DFT results

* Mg2CoRhAs2 (Ibam, orthorhombic): r2SCAN magnetization M 0.00 μ_B/atom